## Co3Cu3Sn2 (space group Pmmm)
rev-vdW-DF2 results
remark: another spin order may be lower
magnetic moment per formula unit: 0.92 μB

## FePd2Al3 (space group P-3m1)
GGA-PBEsol results
remark: not the ground state
magnetic moment per formula unit: 1.20 μB

## BaIrPtO6 (space group P312)
r2SCAN+SOC results
remark: other calculations of this phase find no net moment
magnetic moment per formula unit: 2.59 μB

## Zn2Sc2S5 (space group I4/mmm)
r2SCAN+rVV10 results
magnetic moment per formula unit: 0.00 μB

## TiTaNb (space group Fmm2)
r²SCAN results
magnetic moment per formula unit: 0.00 μB

## PdNi4In (space group P-6m2)
LDA results
remark: another spin order may be lower
magnetic moment per formula unit: 0.85 μB

## W23Sn3Bi3 (space group P4/nmm)
r2SCAN+rVV10 results
magnetic moment per formula unit: 0.00 μB

## Li6MgBr6Cl2 (space group Cm)
r²SCAN results
magnetic moment per formula unit: 0.00 μB

## MgNb2Si (space group P42/n)
r²SCAN results
magnetic moment per formula unit: 0.00 μB

## WRe16OsAs42 (space group Cm)
r2SCAN+rVV10 results
magnetic moment per formula unit: 0.00 μB

## D024 TiNi3
r²SCAN results
magnetic moment per formula unit: 0.00 μB

## MnPd10 (space group C2/m)
GGA-PBEsol results
magnetic moment per formula unit: 4.96 μB